Calculated properties

Crystal  Space group  System  Functional  Remark  Result  observed
NbFe₂Pd₆  C2/m  -  r²SCAN  -  ωp 4.10 eV; RMS Fermi velocity 3.82 ×10⁵ m/s; bulk resistivity × electron mean free path 12.4 ×10⁻¹⁶ Ω m²; lowest plasma frequency ωp 3.46 eV; maximum Drude plasma frequency 4.71 eV; ρλ product along the best axis 10.3 ×10⁻¹⁶ Ω m²  -
Lu(SeO₃)F  P2₁/c  -  r²SCAN  -  energy spacing of the two uppermost valence bands 0.00 eV  -
BaCaAs₂  P-6m2  under uniaxial strain of -1% in the [1-100] direction  r²SCAN  -  softest optical mode frequency at q = 0 (negative if unstable) 99.63 cm⁻¹  -
CuHg₂TeO₆  C2/m  -  r2SCAN shifted to the HSE06 gap  -  computed blueshift of the absorption onset from the bandgap 0.93 eV; photon energy hν at the 10 per micron onset of direct absorption 2.63 eV; direct contribution to the absorption coefficient at 589 nm 0.30 per μm; limiting efficiency of a 0.5-micrometre-thick solar cell based on the direct absorption spectrum 11.6 %  -
SrAu₁₂Al₆  R-3m  -  r²SCAN  -  ⟨ε2^inter⟩ (800–2500 nm) 67  -
K₂ThI₂Br₄  C2/m  -  r2SCAN+D3(BJ)  doubtful  direction-averaged hole mass mh (harmonic mean) 0.966 m_e  -
perovskite strontium hafnium sulfide  Pnma  -  r²SCAN  -  average LO phonon energy 34 meV  -
Sr2IrAuN  P4/mmm  -  r²SCAN  -  DOS at the Fermi level (SOC included) 0.37 per eV per atom  -
Mo₂CoIr  Pmm2  -  r²SCAN  -  DOS at the Fermi level (SOC included) 0.79 per eV per atom  -
Mg₃Pd₃Ga₂  Cmcm  -  r²SCAN  -  ωp 5.38 eV; RMS Fermi velocity 7.80 ×10⁵ m/s; bulk resistivity × electron mean free path 14.1 ×10⁻¹⁶ Ω m²; lowest plasma frequency ωp 4.40 eV; maximum Drude plasma frequency 6.35 eV; ρλ product along the best axis 10.3 ×10⁻¹⁶ Ω m²  -
indium phosphate  Pnma  -  GW (G₀W₀@r2SCAN)  -  computed minimum direct energy gap 6.22 eV; QP weight at the VBM 0.80; QP renormalization factor Z_CBM 0.85; computed energy gap including spin-orbit interaction 6.03 eV; computed lowest direct bandgap including spin-orbit interaction 6.22 eV  InPO4 (orthorhombic, Cmcm): band gap 4.5 eV
Ba3Pd2ThO9  P-3m1  -  r²SCAN  -  shortest Pd–O distance 1.97 Å; shortest Th–O distance 2.24 Å; shortest Ba–O distance 2.75 Å  -
NaLiV₂Se₃S  C2/m  (001) in-plane biaxial strain of -1.5%  r2SCAN+D3(BJ)  -  electron effective mass 0.93 m_e  -
BaSr₂As₂  P-3m1  (0001) surface plane  r²SCAN  -  surface energy γ 0.45 J m-2  -
CsNaSe  P42/mmc  -  r²SCAN  doubtful: the cell is unstable against strain in DFT  single-crystal elastic constant C11 22.27 GPa; single-crystal elastic constant C12 17.55 GPa; single-crystal elastic constant C13 10.08 GPa; single-crystal elastic constant C33 27.10 GPa; single-crystal elastic constant C44 -11.81 GPa  -
CdSb₂  I4₁22  -  r²SCAN  -  V/N 32.2 Å³ per atom  -